Simulation summary

With r2SCAN+rVV10, we obtain for ordered Mg$_{0.5}$Hg$_{0.5}$Te (space group Pmn2$_1$, #31) an average self-force constant of Mg of 80 N/m, an average self-force constant of Hg of 63 N/m and an average self-force constant of Te of 98 N/m.
With r2SCAN meta-GGA, we obtain for AgZn$_4$Ga (space group C2/c, #15) a 450 nm reflectance of 82 %, a 550 nm reflectance of 81 %, a 633 nm reflectance of 80 % and a 650 nm reflectance of 80 %.
Calculations on a nearest-neighbor Fe$_{Ga}$–P$_{N}$ pair in wurtzite gallium nitride (space group P6$_3$mc, #186) with HSE06 hybrid DFT yield a pair binding energy (positive if bound) for Fermi energy at the valence band edge of 0.89 eV, a pair binding energy (positive if bound) for Fermi energy at mid-gap of 0.13 eV, a pair binding energy (positive if bound) for Fermi energy at the conduction band edge of 0.27 eV and a pair binding energy (positive if bound) for neutral defects of 0.13 eV.
With r2SCAN+U, we obtain for MgNiCoF6 (space group P-31c) (at 600 K) an a-axis lattice thermal conductivity of a single 100 nm grain of 3.5 W/mK, a lattice thermal conductivity κ$_L$ of an individual 100 nm crystallite along the b axis of 3.5 W/mK and a c-axis κ$_{ph}$ within one 100 nm crystallite of 3.1 W/mK.
Calculations on C$_{10}$H$_{20}$MgO$_{12}$ (space group P$\bar{1}$, #2) (under 0.5 GPa pressure) with r2SCAN meta-GGA (remark: doubtful) yield a harmonic average of the effective mass of holes over crystal directions of 4.141 m_0.
With r2SCAN+rVV10, we obtain for CdCr$_2$VO$_6$ (space group R3, #146) (R3-type order, 100% pairs of dissimilar atoms) a magnetic moment per atom of 0.70 μB/atom.
With r2SCAN+rVV10, we obtain for TlSe-type In$_{0.5}$Ga$_{0.5}$Se (space group I4/mcm, #140) a bulk modulus B$_0$ of 37 GPa.
Calculations on the Mg$_2$Ni$_3$Pt(0001) surface (space group P6$_3$/mmc, #194) with r2SCAN meta-GGA yield an E$_{surf}$ of 1.77 J/m^2.